compound	space group	method	C 2p electron count per atom (filled states)	occupied C 2p band center relative to the valence band maximum [eV]	H 1s electron count per atom (filled states)	occupied H 1s band center relative to the valence band maximum [eV]	N 2p electron count per atom (filled states)	occupied N 2p band center relative to the valence band maximum [eV]
C16H16Cl2N4	P-1	r2SCAN+rVV10	2.7	-5.13	0.6	-5.33	3.4	-4.52